DFT results

At the r2SCAN level, Mo3Pt3Co2 (space group Pmm2) shows a net spin moment of 0.44 μB per atom.
At the r²SCAN+U level, Sr8MgMn6O20 (space group P1) shows a net spin moment of 0.00 μB per atom.
At the r²SCAN+rVV10 level, Cu4AuPO4 (space group I4/m) shows a net spin moment of 0.00 μB per atom.
According to r²SCAN+U, Ba2CuF6 (space group C2/m) has a net spin moment of 0.00 μB per atom.